DFT results

c-BN (110) grown on copper (110) | r²SCAN+rVV10 (remark: this method missed its lab check) | electronic contribution to the film's out-of-plane dielectric constant 4.48
cubic zirconia (111) (distorted by relaxation) grown on palladium (111) | r²SCAN+rVV10 (remark: this method missed its lab check) | electronic contribution to the film's out-of-plane dielectric constant 5.18